First-principles data

r2SCAN+rVV10 gives melt-quenched amorphous Al20.8Hf20.8O29.2N29.2 (remark: a learned potential made the glass) a harmonic heat capacity at 500 K of 0.416 J g⁻¹ K⁻¹ and a harmonic heat capacity at 600 K of 0.435 J g⁻¹ K⁻¹.
r2SCAN+rVV10 predicts that melt-quenched amorphous germanium-antimony-selenium (9 at.% Ge, 17 at.% Sb and 74 at.% Se) (remark: a learned potential made the glass) has a harmonic heat capacity at 100 K of 0.212 J g⁻¹ K⁻¹, a harmonic heat capacity at 150 K of 0.247 J g⁻¹ K⁻¹, a harmonic heat capacity at 200 K of 0.264 J g⁻¹ K⁻¹, a harmonic heat capacity at 250 K of 0.273 J g⁻¹ K⁻¹, a harmonic heat capacity at 300 K of 0.278 J g⁻¹ K⁻¹ and a harmonic heat capacity at 400 K of 0.284 J g⁻¹ K⁻¹.
r2SCAN+rVV10 gives melt-quenched amorphous germanium-arsenic-selenium (11 at.% Ge, 19 at.% As and 70 at.% Se) (remark: a learned potential made the glass) a harmonic heat capacity at 100 K of 0.222 J g⁻¹ K⁻¹, a harmonic heat capacity at 150 K of 0.265 J g⁻¹ K⁻¹, a harmonic heat capacity at 200 K of 0.286 J g⁻¹ K⁻¹, a harmonic heat capacity at 250 K of 0.298 J g⁻¹ K⁻¹, a harmonic heat capacity at 300 K of 0.305 J g⁻¹ K⁻¹ and a harmonic heat capacity at 400 K of 0.312 J g⁻¹ K⁻¹.
r2SCAN+rVV10 predicts that melt-quenched amorphous Si36.9Mg3.6O23.8N35.7 (remark: a learned potential made the glass) has a harmonic heat capacity at 500 K of 0.970 J g⁻¹ K⁻¹ and a harmonic heat capacity at 600 K of 1.04 J g⁻¹ K⁻¹.
r2SCAN+rVV10 gives melt-quenched amorphous ZTO (Zn:Sn = 67:33) (remark: a learned potential made the glass) a harmonic heat capacity at 500 K of 0.506 J g⁻¹ K⁻¹ and a harmonic heat capacity at 600 K of 0.521 J g⁻¹ K⁻¹.
r2SCAN+rVV10 predicts that melt-quenched amorphous Sn-In-Zn-Ga-O (cation ratio Sn:In:Zn:Ga = 29:28:25:18) (remark: a learned potential made the glass) has a harmonic heat capacity at 100 K of 0.179 J g⁻¹ K⁻¹, a harmonic heat capacity at 150 K of 0.262 J g⁻¹ K⁻¹, a harmonic heat capacity at 200 K of 0.325 J g⁻¹ K⁻¹, a harmonic heat capacity at 250 K of 0.372 J g⁻¹ K⁻¹, a harmonic heat capacity at 300 K of 0.406 J g⁻¹ K⁻¹ and a harmonic heat capacity at 400 K of 0.449 J g⁻¹ K⁻¹.
r2SCAN+rVV10 gives melt-quenched amorphous Al22.9Hf18.7O31.5N26.9 (remark: a learned potential made the glass) a harmonic heat capacity at 100 K of 0.129 J g⁻¹ K⁻¹, a harmonic heat capacity at 150 K of 0.203 J g⁻¹ K⁻¹, a harmonic heat capacity at 200 K of 0.266 J g⁻¹ K⁻¹, a harmonic heat capacity at 250 K of 0.317 J g⁻¹ K⁻¹, a harmonic heat capacity at 300 K of 0.357 J g⁻¹ K⁻¹ and a harmonic heat capacity at 400 K of 0.410 J g⁻¹ K⁻¹.
r2SCAN+rVV10 gives melt-quenched amorphous silicon-antimony-tellurium-selenium (8 at.% Si, 59 at.% Sb, 28 at.% Te and 5 at.% Se) (remark: a learned potential made the glass) a harmonic heat capacity at 100 K of 0.172 J g⁻¹ K⁻¹, a harmonic heat capacity at 150 K of 0.193 J g⁻¹ K⁻¹, a harmonic heat capacity at 200 K of 0.203 J g⁻¹ K⁻¹, a harmonic heat capacity at 250 K of 0.208 J g⁻¹ K⁻¹, a harmonic heat capacity at 300 K of 0.211 J g⁻¹ K⁻¹ and a harmonic heat capacity at 400 K of 0.215 J g⁻¹ K⁻¹.
r2SCAN+rVV10 predicts that amorphous Hf77La18Ba5 oxide (remark: a learned potential made the glass) has a harmonic heat capacity at 500 K of 0.324 J g⁻¹ K⁻¹ and a harmonic heat capacity at 600 K of 0.334 J g⁻¹ K⁻¹.
r2SCAN+rVV10 gives amorphous Sn15Ge14Te71 (remark: a learned potential made the glass) a harmonic heat capacity at 500 K of 0.208 J g⁻¹ K⁻¹ and a harmonic heat capacity at 600 K of 0.209 J g⁻¹ K⁻¹.
r2SCAN+rVV10 predicts that melt-quenched amorphous germanium-silicon-tellurium-sulfur (19 at.% Ge, 30 at.% Si, 14 at.% Te and 37 at.% S) (remark: a learned potential made the glass) has a harmonic heat capacity at 500 K of 0.454 J g⁻¹ K⁻¹ and a harmonic heat capacity at 600 K of 0.462 J g⁻¹ K⁻¹.
r2SCAN+rVV10 predicts that amorphous Hf61Nb34Si5 oxide (remark: a learned potential made the glass) has a harmonic heat capacity at 100 K of 0.139 J g⁻¹ K⁻¹, a harmonic heat capacity at 150 K of 0.207 J g⁻¹ K⁻¹, a harmonic heat capacity at 200 K of 0.261 J g⁻¹ K⁻¹, a harmonic heat capacity at 250 K of 0.302 J g⁻¹ K⁻¹, a harmonic heat capacity at 300 K of 0.332 J g⁻¹ K⁻¹ and a harmonic heat capacity at 400 K of 0.372 J g⁻¹ K⁻¹.
r2SCAN+rVV10 gives melt-quenched amorphous Si33.6Ca2.5O52.4N11.5 (remark: a learned potential made the glass) a harmonic heat capacity at 100 K of 0.241 J g⁻¹ K⁻¹, a harmonic heat capacity at 150 K of 0.390 J g⁻¹ K⁻¹, a harmonic heat capacity at 200 K of 0.519 J g⁻¹ K⁻¹, a harmonic heat capacity at 250 K of 0.628 J g⁻¹ K⁻¹, a harmonic heat capacity at 300 K of 0.720 J g⁻¹ K⁻¹ and a harmonic heat capacity at 400 K of 0.861 J g⁻¹ K⁻¹.
r2SCAN+rVV10 predicts that melt-quenched amorphous Si30.2Al4.5O61.3N3.9 (remark: a learned potential made the glass) has a harmonic heat capacity at 500 K of 0.974 J g⁻¹ K⁻¹ and a harmonic heat capacity at 600 K of 1.04 J g⁻¹ K⁻¹.
r2SCAN+rVV10 gives melt-quenched amorphous Zr-Al-O (cation ratio Zr:Al = 53:47) (remark: a learned potential made the glass) a harmonic heat capacity at 100 K of 0.185 J g⁻¹ K⁻¹, a harmonic heat capacity at 150 K of 0.307 J g⁻¹ K⁻¹, a harmonic heat capacity at 200 K of 0.409 J g⁻¹ K⁻¹, a harmonic heat capacity at 250 K of 0.488 J g⁻¹ K⁻¹, a harmonic heat capacity at 300 K of 0.548 J g⁻¹ K⁻¹ and a harmonic heat capacity at 400 K of 0.626 J g⁻¹ K⁻¹.
r2SCAN+rVV10 predicts that melt-quenched amorphous Si-Ba-Al-P-O (cation ratio Si:Ba:Al:P = 68:16:10:6) (remark: a learned potential made the glass) has a harmonic heat capacity at 100 K of 0.238 J g⁻¹ K⁻¹, a harmonic heat capacity at 150 K of 0.352 J g⁻¹ K⁻¹, a harmonic heat capacity at 200 K of 0.446 J g⁻¹ K⁻¹, a harmonic heat capacity at 250 K of 0.525 J g⁻¹ K⁻¹, a harmonic heat capacity at 300 K of 0.590 J g⁻¹ K⁻¹ and a harmonic heat capacity at 400 K of 0.689 J g⁻¹ K⁻¹.